At the DFT-r2SCAN level, YPt4Zn8 (I4/mmm) shows a permittivity at 633 nm (ε1) of -9.6 and a permittivity at 633 nm (ε2) of 8.7.
At the DFT-r2SCAN level, Ta3Al2N (P4132) shows a permittivity at 633 nm (ε1) of 3.4 and a permittivity at 633 nm (ε2) of 25.
According to DFT-r2SCAN, SrLaGa2 (P21/m, monoclinic) has a permittivity at 633 nm (ε1) of 5.2 and a permittivity at 633 nm (ε2) of 15.
According to DFT-r2SCAN, YZr5Zn6 (Immm, orthorhombic) has a permittivity at 633 nm (ε1) of 4.6 and a permittivity at 633 nm (ε2) of 26.